Calculated properties

filled skutterudite ThRu4P12
functional: r2SCAN+SOC
remark: The undoped crystal's own electrons and holes change the coefficient by 10 μV/K or more up to 10¹⁸ per cm³ at 300 K, up to 10¹⁹ at 600 K and up to 10²⁰ at 900 K, and the second set's often at heavier doping and lower temperature too. Those values hang on the gap, and on giving electrons and holes the same relaxation time. r2SCAN usually makes a gap too narrow. HSE06 gives these bands a gap of 0.37 eV
n_i at 300 K: 6.1e+17 cm⁻³
n_i at 600 K: 1.2e+19 cm⁻³
n_i at 900 K: 3.7e+19 cm⁻³

HfZr3Sn2As2 (P3m1)
functional: optB88-vdW
near-Fermi-level density of states (DOS, window half-width ≈ 0.2 eV): 0.697 states/eV per atom